Computed values

r2SCAN+rVV10 predicts that orthorhombic (NO2)VF6 (Cmmm) has a unit-cell volume (Z = 2) of 238.8 Å³ and a volume per atom of 11.94 Å³.
DFT (PBEsol) gives tetragonal Ti2FePtSb2 (I-42d) a volume of the conventional unit cell of 431.2 Å³, a number of formula units Z of 4 and a volume per atom of 17.97 Å³.
PET-OMat-S (machine-learned potential) gives KCrF3 (Pm-3m) a conventional cell volume of 76.08 Å³, a number of formula units Z of 1 and a volume per atom of 15.22 Å³.
SevenNet-0 (machine-learned potential) predicts that trigonal Pb2SnNb3O9 (P-3m1) has a cell volume V (15 atoms) of 208.2 Å³.